DFT results

crystal  space group  system  functional  result
Al3As2Sb  I-4m2  -  PBEsol  minimum optical phonon frequency ω_min at the Γ point (imaginary modes negative) 67.84 cm⁻¹; lattice thermal conductivity at 300 K, averaged over x, y and z 33.32 W/m-K; lattice thermal conductivity perpendicular to the c axis at 300 K 37.26 W/m-K; average lattice thermal conductivity of the isotopically pure crystal at 300 K 33.74 W/m-K
La₃RuZn₂  No. 123  (001) in-plane biaxial strain of -0.8%  HSE06  minimum optical phonon frequency ω_min at the Γ point (imaginary modes negative) 50.56 cm⁻¹
Er₂BiN₂  No. 139  -  SevenNet-l3i5 (machine-learned potential)  minimum optical phonon frequency ω_min at the Γ point (imaginary modes negative) 46.97 cm⁻¹
Mg₆SnS₈  No. 225  -  PET-MAD-S 1.6 (machine-learned potential)  minimum optical phonon frequency ω_min at the Γ point (imaginary modes negative) 111.2 cm⁻¹
K₂ThCu₂S₄  No. 12  6 GPa  N12  minimum optical phonon frequency ω_min at the Γ point (imaginary modes negative) 86.65 cm⁻¹
LaCuSi₂  No. 166  -  PET-OMAD-S (machine-learned potential)  minimum optical phonon frequency ω_min at the Γ point (imaginary modes negative) 75.31 cm⁻¹
Ti₅Cu₃  No. 123  -  MACE-MPA-0 (machine-learned potential)  minimum optical phonon frequency ω_min at the Γ point (imaginary modes negative) 78.07 cm⁻¹
RbHS (rubidium hydrosulfide)  No. 63  -  r²SCAN+D3(BJ)-ATM  minimum optical phonon frequency ω_min at the Γ point (imaginary modes negative) 50.88 cm⁻¹; ε_∞ (isotropic average) 2.744; long-wavelength refractive index n_∞ averaged over polarisation directions 1.656
Hf3VN  Pm-3m  -  PBEsol  minimum optical phonon frequency ω_min at the Γ point (imaginary modes negative) 115.5 cm⁻¹
CuAu-ordered copper gallium diselenide  -  -  BEEF-vdW  minimum optical phonon frequency ω_min at the Γ point (imaginary modes negative) 68.40 cm⁻¹
Cs₃Ag₃P₂  No. 166  -  PBEsol  minimum optical phonon frequency ω_min at the Γ point (imaginary modes negative) 43.37 cm⁻¹; ε_∞ (isotropic average) 7.242; long-wavelength refractive index n_∞ averaged over polarisation directions 2.691
MgZrAuZn  No. 216  -  r2SCAN  minimum optical phonon frequency ω_min at the Γ point (imaginary modes negative) 99.18 cm⁻¹